DFT results

[PBEsol] AgFeI4 [I-4] (remark: not the ground state): largest local spin magnetic moment μ_spin = 3.529 μ_B
[LDA+U] BaMnCO3F2 [P63/m], spins alternating (0001) planes: largest local spin magnetic moment μ_spin = 4.502 μ_B
[HSE06] MnZnGa4O8 [F-43m], -2% biaxial strain in the (111) plane: largest local spin magnetic moment μ_spin = 4.511 μ_B
[r²SCAN] IrAuF6 [R-3]: largest local spin magnetic moment μ_spin = 0.842 μ_B
[PBEsol] potassium hypochromate [I-42m]: largest local spin magnetic moment μ_spin = 0.865 μ_B
[B3PW91] NaLiCoS2 [Cm]: largest local spin magnetic moment μ_spin = 2.480 μ_B
[r²SCAN] CrMoAg6S8 [Amm2]: largest local spin magnetic moment μ_spin = 2.006 μ_B
[TASK] MgCr2SnO6 [R3]: largest local spin magnetic moment μ_spin = 3.095 μ_B
[mBEEF] Sc5Co4In [P4/mmm]: largest local spin magnetic moment μ_spin = 1.159 μ_B
[HSE06] WTi2O6 [P-31m]: largest local spin magnetic moment μ_spin = 1.195 μ_B
[OFR2] Rh2Pd13 [P-1] (remark: doubtful: a missing or small moment may come from starting with too little spin, or none): largest local spin magnetic moment μ_spin = 0.000 μ_B
[r²SCAN] PbCoS2 [P4/nmm], spins alternating (110) planes (remark: doubtful): largest local spin magnetic moment μ_spin = 1.343 μ_B
[HSE06] MnHfBr6 [R-3]: largest local spin magnetic moment μ_spin = 4.679 μ_B
[HSE12] MgV2Cl6 [C2/m], sheet, 1 layer (remark: not the ground state): largest local spin magnetic moment μ_spin = 2.654 μ_B
[HSE06] MnTiH6 [R-3m]: largest local spin magnetic moment μ_spin = 3.433 μ_B
[HISS] TaNb2Cr2N5 [Imm2], at 15 GPa: largest local spin magnetic moment μ_spin = 2.518 μ_B